Compound & Functional & Remark & Allen-Feldman thermal conductivity at 300 K [W/m·K] & Thermal diffusivity κ/(ρc) at 300 K [mm²/s] \\
\hline
a-Si$_{32}$C$_{37}$N$_{31}$ (at.%, density 2.604 g/cm³) & r2SCAN+rVV10 & a learned potential made the glass; this method failed its lab check; its conductivities tend to be low & 1.24 & 0.645 \\